DFT results

- Gd4Mo4O11 [Pbam]: r²SCAN+U Mo–O nearest-neighbor distance 2.03 angstrom, Gd–O nearest-neighbor distance 2.28 angstrom
- P-43m Cu3NbSe4(100) on Pm-3m SrTiO3(100): r²SCAN+rVV10 shortest distance across the interface 1.85 angstrom
- Mg14CoSb [P-6m2]: DFT (r2SCAN) DOS(EF) 0.40 per eV per atom
- NpCr₂Si₂ [No. 139]: DFT (r2SCAN) shortest Si–Si bond length 2.36 angstrom, Cr–Si nearest-neighbor distance 2.47 angstrom, Np–Si nearest-neighbor distance 3.08 angstrom
- MnRuPtAl [No. 216]: DFT (r2SCAN) calculated electronic band gap 0.00 eV
- LaAgO2 [P63/mmc], (10-11) surface, ending in half a plane of La over O, from the bulk band edges: DFT (r2SCAN) valence band maximum below the vacuum level 4.14 eV
- K₂Pa₂S₅ [No. 64]: r²SCAN+rVV10 saturation magnetization 0.11 T
- La₃Pt₄Zn₄ [No. 12], La_Pt[0] defect (next to 2 Zn), 33-atom cell, chemical potentials of the pure elements: hybrid DFT (HSE06) (remark: doubtful: it includes the strain energy of another functional's geometry) defect formation enthalpy ΔHf 3.58 eV
- Ga2SiS [I-42d]: hybrid DFT (HSE06) optical dielectric constant 9.54, refraction index 3.09, birefringence magnitude 0.104, reflectivity below the band gap 0.261, electronic polarisability 15.2 Å³ per formula unit
- MnNi4Au [F-43m]: DFT (r2SCAN) bulk modulus B 178 GPa
- hcp thulium [No. 194]: r²SCAN+D4 bulk modulus B 46 GPa; vs observed: bulk modulus 44.5 GPa (hexagonal)
- fluorite calcium difluoride, Fᵢ–Vac_Ca pair: PBE0 (remark: the host may rearrange around v_Ca–F_i(+1)) E(+/0) - E_VBM 1.26 eV
- Ni₂OsIr₂ [No. 12]: DFT (r2SCAN) E_f 0.04 eV atom⁻¹
- Ta₂Pd₃Se₈ [No. 55]: r²SCAN shifted to the HSE06 gap calculated absorption onset relative to the band gap 0.07 eV, optical absorption edge at 10 μm⁻¹ (direct transitions only) 1.58 eV, absorption coefficient at 589 nm from direct transitions 38 per μm, theoretical maximum power conversion efficiency of a 0.5 μm thick solar cell from direct absorption 30.5 %
- MgPd₅Au₂ [No. 139]: DFT (r2SCAN) CIELAB lightness L* 81, color coordinate a* 2, color parameter b* 7, C* 7
- Zr₂NbIn [No. 123]: DFT (r2SCAN) shear elastic modulus 44.0 GPa, Young's modulus 117 GPa, Poisson ratio 0.32, ρ_calc 7.59 g/cm3, bulk modulus B 109 GPa, universal anisotropy index (5G_V/GR + KV/KR − 6) 0.67
- Sr(BF₄)₂ (strontium tetrafluoroborate) [No. 12]: DFT (r2SCAN) energy spacing of the two uppermost valence bands 0.00 eV
- I4/mmm TaNi₂(001) on Pnma LaGaO₃(100): r²SCAN+rVV10 (remark: this method failed a lab check: work of separation) work of separation per unit area 1.91 J/m²
- BaSr2Cu [Pnna]: DFT (r2SCAN) DOS(EF) 0.96 per eV per atom
- AgMgPt2O6 [Cmmm]: DFT (r2SCAN) E_above_hull 40 meV per atom, cohesive energy 4.29 eV atom⁻¹, ρ_calc 8.92 g/cm3, heat of formation with spin-orbit effects included -1.008 eV atom⁻¹
- Mn12Zn4CN3 [P4/mmm]: DFT (r2SCAN) average Bader volume per Mn atom 11.8 Å3, average Bader volume per Zn atom 16.7 Å3, average Bader volume per C atom 10.3 Å3, average Bader volume per N atom 9.7 Å3
- Sn7S3Se4 [R3m], on the lattice of Pb7S3Se4: hybrid DFT (HSE06) calculated Eg^dir 0.467 eV
- NaH₂As₃O₉ [No. 2]: DFT (r2SCAN) elastic stiffness constant C44 14.2 GPa, elastic stiffness constant C55 37.5 GPa, elastic stiffness constant C66 30.5 GPa, elastic stiffness constant C14 0.9 GPa, elastic stiffness constant C15 -15.2 GPa, elastic stiffness constant C16 10.2 GPa
- ordered GaTe₀.₅Se₀.₅ [No. 160]: rev-vdW-DF2 cell volume per atom 27.8 Å^3/atom